Calculated properties

We ran r2SCAN on Co5FeGa6(001) surface (Immm) (remark: on the CoGa side of (001), next to Co) and found that its activation barrier Ea for H2(ads) dissociation calculated with the r2SCAN functional is 0.15 eV, its r2SCAN dissociative adsorption energy of H2 (adjacent fragments) is -0.63 eV and its r2SCAN transition-state energy for H2 dissociation is -0.42 eV.